Computed values

Task: estimate the r²SCAN with the gap of HSE06, with independent particles result for LiInS2 in R-3m.
Answer: largest principal refractive index in the long-wavelength limit 2.47 and single-oscillator energy E_0 6.4 eV